NaNSiO (No. 160) was studied in SCAN, where its cell volume (hexagonal axes) equals 192.1 Å³ and its number of atoms in the cell equals 12.
intermetallic NiCu2In5Sn (No. 156) was studied in r2SCAN, where its cell volume (9 atoms) equals 183.4 Å³.
intermetallic Sc3Ni4Zn2 (No. 12) was studied in PET-OMat-S (machine-learned potential), where its unit-cell volume (Z = 2) equals 269.9 Å³.
the mercury cadmium oxide HgCdO2 (No. 12) was studied in r²SCAN+rVV10, where its volume of the unit cell equals 120.2 Å³ and its number of formula units Z equals 2.